| Formula | Symmetry | Functional | Formation energy from the elements [eV per atom] |
|---|---|---|---|
| Hf$_4$WIn$_3$ | P4/mmm | GGA-PBEsol | -0.15 |